[r2SCAN+rVV10] monolayer HfNCl stacked on monolayer ZrNI: E_b = 13.95 meV/Å^2, interlayer distance = 3.575 Å, interface dipole Δ = -0.039 eV
[r2SCAN+rVV10] MgBr2 on PbBi2Te4: E_b = 9.94 meV/Å^2, interlayer distance = 3.52 Å, interface dipole Δ = -0.138 eV
[r2SCAN+rVV10] PtSe2 on ZrS2: E_b = 14.4 meV/Å^2, interlayer distance = 3.36 Å, interface dipole Δ = -0.100 eV
[r2SCAN+rVV10] monolayer ZrSeS stacked on monolayer Bi2Te3: E_b = 13.48 meV/Å^2, interlayer distance = 3.449 Å, interface dipole Δ = 0.13 eV
[r2SCAN+rVV10] monolayer SnSe2 stacked on monolayer HfNBr: E_b = 13.0 meV/Å^2, interlayer distance = 3.57 Å, interface dipole Δ = 0.0542 eV
[r2SCAN+rVV10] monolayer Mo0.75W0.25Te2 stacked on monolayer MoTeSe: E_b = 17.46 meV/Å^2, interlayer distance = 3.679 Å, interface dipole Δ = -0.112 eV
[r2SCAN+rVV10] monolayer PtSTe stacked on monolayer phosphorene: E_b = 18.52 meV/Å^2, interlayer distance = 3.627 Å, interface dipole Δ = -0.153 eV
[r2SCAN+rVV10] monolayer WSeS stacked on monolayer WS2: E_b = 17.8 meV/Å^2, interlayer distance = 3.41 Å, interface dipole Δ = 0.00763 eV
[r2SCAN+rVV10] monolayer BiOCl stacked on monolayer Bi2Te2Se: E_b = 11.8 meV/Å^2, interlayer distance = 3.49 Å, interface dipole Δ = -0.0456 eV